Formula  Symmetry  System  Method  CIELAB a*  Colour coordinate b*  CIELAB chroma C*_ab  Flat-surface absorptance averaged over the solar spectrum [%]  Visible light transmission (VLT) at 10 nm film thickness [%]  Hyperbolic bandwidth [eV]
Hf3CaS6  No. 12  wavelength: 633, thickness: 10  DFT (PBEsol)  -11  -13  17  61  67  0.89